Simulation summary

compound & symmetry & functional & enthalpy of formation [eV/atom] & experimental value \\
\hline
Ho$_2$LiRbO$_4$ & Cmcm, no. 63 & r2SCAN & -3.12 & - \\
magnesium antimonide & P2/m, no. 10 & r2SCAN & -0.50 & Mg3Sb2 (P-3m1): formation enthalpy -68.1 kcal/mol \\
V$_2$AmRb$_3$O$_8$ & P$\bar{3}$m1, no. 164 & r2SCAN & -2.66 & - \\
AlMoVGe$_3$ & Cm, no. 8 & MACE-MPA-0 (machine-learned potential) & -0.19 & - \\